First-principles data

According to DFT (r2SCAN), MgCuAuIn (F-43m) has a DOS at E<sub>F</sub> with SOC of 0.23 per eV per atom.
At the r²SCAN+rVV10 level, C<sub>5</sub>H<sub>4</sub>MgN<sub>2</sub>O<sub>5</sub> (P2<sub>1</sub>) shows a ΔE<sub>f</sub> of -0.9 eV/atom.
At the DFT (PBEsol) level, LaBiO<sub>2</sub>Te (I4mm) shows a calculated density of 8.168 g/cm^3, an average nearest-neighbour interatomic distance of 2.563 Å, a lattice constant a of 4.038 Å, a unit-cell edge length c of 12.66 Å and a mean distance between the bismuth site and the 4 closest atoms of 2.329 Å.
At the DFT (r2SCAN) level, LaFe<sub>2</sub>Al<sub>2</sub>B (P4/mmm) shows a volume-normalized absorption cross section of a small nanosphere in water (400–700 nm) of 16 μm²/μm³ and a volume-normalized absorption cross section of a small nanosphere in water (700–1350 nm) of 6.5 μm²/μm³.
At the DFT (r2SCAN) level, caesium tetrafluoroaluminate (Pnma) shows a 5p-projected electron count per Cs site in the occupied bands of 5.9, an occupied Cs 5p band center relative to the valence band maximum of -4.42 eV, a 3p-projected electron count per Al site in the occupied bands of 0.5, an occupied Al 3p band center relative to the valence band maximum of -3.83 eV, a 2p-projected electron count per F site in the occupied bands of 5.7 and an occupied F 2p band center relative to the valence band maximum of -1.95 eV.
According to DFT (r2SCAN), PdCr<sub>2</sub>O<sub>6</sub> (P2/m) has a bulk modulus K of 227 GPa.
At the r²SCAN+rVV10 level, Cs<sub>3</sub>Pu<sub>3</sub>SbSe<sub>8</sub> (R-3m) shows a theoretical band gap of the insulating spin channel of 2.08 eV.
At the DFT (r2SCAN) level, a neutral vacancy on the Ga sublattice (9-fold site) in BaMg<sub>6</sub>Ga<sub>4</sub> (P-6m2) (33-site supercell, all Δμ = 0 relative to the elemental phases) shows a formation enthalpy of 1.7 eV.
At the r²SCAN with HSE06 band edges level, a Mn atom occupying a Sr lattice site in Sr<sub>2</sub>O(CN<sub>2</sub>) (R-3m) (Δμ at the growth limit of lowest defect ΔH<sub>f</sub>) shows a formation energy (charge -1, Fermi level at VBM) of 5.51 eV, a formation energy (charge -2, Fermi level at VBM) of 10.14 eV and a formation energy (charge -3, Fermi level at VBM) of 14.92 eV.
According to DFT (r2SCAN), TeSe2O6 (P21/c) has a minimum selenium–oxygen bond distance d<sub>min</sub> of 1.71 Å and a minimum tellurium–oxygen bond distance d<sub>min</sub> of 2.15 Å.
According to DD-RSH-CAM, F on S's site in Ag4P2S7 (C2/c) (site 8f at 0.0 0.37 0.6) has a trap level E<sub>t</sub> − E<sub>v</sub> (+1/-1) of 2.08 eV and a trap depth E<sub>c</sub> − E<sub>t</sub> (+1/-1) of 1.31 eV.
According to DFT (r2SCAN), Y<sub>2</sub>Ir<sub>3</sub>Ge (R-3m) has an ε′(633 nm) of 1.5 and a dielectric loss factor ε″ at 633 nm wavelength of 22.
At the DFT (r2SCAN) level, Sr<sub>2</sub>Ni<sub>4</sub>ZnSb<sub>3</sub> (P-4m2) shows a 5p-projected electron count per Sb site in the occupied bands of 4.1 and a normalized first moment of the occupied Sb 5p projected density of states about E<sub>F</sub> of -3.46 eV.
According to DFT (r2SCAN), V<sub>2</sub>CuAl (P2<sub>1</sub>/m) has an ε<sub>2</sub>^inter(0.5 eV) of 58, an ε<sub>2</sub>^inter(0.75 eV) of 52, an ε<sub>2</sub>^inter(1 eV) of 33, an ε<sub>2</sub>^inter(1.25 eV) of 28, an ε<sub>2</sub>^inter(1.5 eV) of 32 and an ε<sub>2</sub>^inter(2 eV) of 24.
According to r²SCAN+rVV10, a silver (111)/gallium antimonide (111)A stack has a shortest nearest-neighbor distance across the interface of 2.71 Å and an interface dipole potential step ΔV of 0.535 eV.
According to r²SCAN+rVV10, Mo<sub>4</sub>SiSe<sub>8</sub> (F-43m) has a ΔE<sub>f</sub> of -0.6 eV/atom.